| Compound | Symmetry | expt. | Functional | Remark | Result |
|---|---|---|---|---|---|
| tetragonal BaO (baria) | P4/nmm, no. 129 | BaO (Fm-3m): band gap = 4.2 eV (single crystal) | HSE | - | calculated E<sub>gap</sub> 4.5 eV |
| rhombohedral ZnMgO<sub>2</sub> | R3m, no. 160 | - | PBE+D3(BJ) | doubtful: it includes the strain energy of another functional's geometry | formation enthalpy -2.1 eV/atom |